DFT results

[AMSET without the carriers' screening of phonons (r²SCAN's bands fitted to HSE06's, with spin-orbit coupling)] MgZn2N2 (space group P-3m1): relative contribution of polar optical phonons to electron scattering in the pure crystal at 600 K = 99 %, n-type power factor anisotropy at 600 K (AMSET, best-axis peak over worst-axis value at the same doping) = 1.4, maximum n-type power factor along the best axis at 600 K (AMSET) = 3.4 μW/(cm K²), electrical conductivity σ calculated with AMSET for 10¹⁹ cm⁻³ electron doping at 600 K = 136 S/cm, electron drift mobility μ computed using AMSET at a carrier density of 10¹⁹ cm⁻³ and 600 K = 85 cm2/V·s